Simulation summary

When cubic VRu2Zn (Fm-3m) is calculated with r²SCAN, the cell volume V (Z = 4) is 211.8 Å³.
We ran r²SCAN on orthorhombic WMo2 (Fmmm) and found that its cell volume V is 188.9 Å³ and its number of formula units Z is 4.
When orthorhombic BaAu2HfS4 (I222) is calculated with r²SCAN, the cell volume V (Z = 2) is 419.1 Å³.
We ran r²SCAN on hexagonal TiCoSi (P63mc) and found that its cell volume V is 78.41 Å³ and its number of formula units Z is 2.
We ran GGA-PBEsol on InN and found that its cell volume V (Z = 2) is 61.99 Å³ and its volume per atom is 15.50 Å³.
When tetragonal ScAlN2 (P-4m2) is calculated with GGA-PBEsol, the cell volume V is 49.08 Å³, the number of formula units Z is 1 and the volume per atom is 12.27 Å³.
When rhombohedral Ga4In3Sb7 (R3m) is calculated with r²SCAN, the cell volume V (hexagonal axes) is 1328 Å³ and the number of atoms in the cell is 42.
We ran DFT-LDA on tetragonal HgZrO2Se (P4/mmm) and found that its cell volume V (Z = 1) is 88.65 Å³.
We ran r²SCAN on Sc2O2S (I4/mmm) and found that its cell volume V (Z = 2) is 141.1 Å³ and its volume per atom is 14.11 Å³.
When GeS (P213) is calculated with r2SCAN+rVV10, the cell volume V is 179.3 Å³, the number of formula units Z is 4 and the volume per atom is 22.41 Å³.
We ran optB88-vdW on B1 GdAs and found that its cell volume V is 203.8 Å³ and its number of formula units Z is 4.
When monoclinic TaNb3PN3 (Cm) is calculated with GGA-PBEsol, the cell volume V (Z = 2) is 190.0 Å³ and the volume per atom is 11.88 Å³.
When tetragonal ScRhPtSn (I-4m2) is calculated with rev-vdW-DF2, the cell volume V (Z = 2) is 138.3 Å³.
When orthorhombic K2BaTe2 (P212121) is calculated with rev-vdW-DF2, the cell volume V is 941.0 Å³ and the number of formula units Z is 4.
When orthorhombic CsCu2VSe4 (Ama2) is calculated with GGA-PBE, the cell volume V is 896.6 Å³ and the number of atoms in the cell is 32.
When sumanene (C21H12) is calculated with r2SCAN+rVV10, the cell volume V (hexagonal axes) is 1750 Å³, the number of formula units Z is 6 and the volume per atom is 8.840 Å³.